## Ir₃Mo/a-HfO₂
DFT-r2SCAN results
remark: a learned potential made the glass; this method failed a lab check: effective work function on HfO₂
metal gate effective work function: 4.59 eV

## largely disordered LaPt/a-ZrO₂, interfacial oxygen 4.5 nm⁻²
DFT-r2SCAN results
remark: a learned potential made the glass; this method failed its lab check
metal gate effective work function: 3.812 eV

## Ca3Mo on amorphous Al2O3
DFT-r2SCAN results
remark: a learned potential made the glass; this method failed a lab check: effective work function on HfO₂
metal gate effective work function: 3.30 eV

## crystalline CuIr/a-HfO₂
DFT-r2SCAN results
remark: a learned potential made the glass; this method failed its lab check
metal gate effective work function: 4.919 eV

## MgPt on amorphous SiO2
DFT-r2SCAN results
remark: a learned potential made the glass
metal gate effective work function: 3.415 eV
metal work function after separation from the dielectric: 3.460 eV
unrelaxed work of adhesion: 1.111 J m-2

## Ba/a-Al₂O₃
DFT-r2SCAN results
remark: a learned potential made the glass; this method failed a lab check: effective work function on HfO₂
metal gate effective work function: 3.35 eV

## crystalline W₃Tc/a-Al₂O₃
DFT-r2SCAN results
remark: a learned potential made the glass; this method failed its lab check
metal gate effective work function: 4.498 eV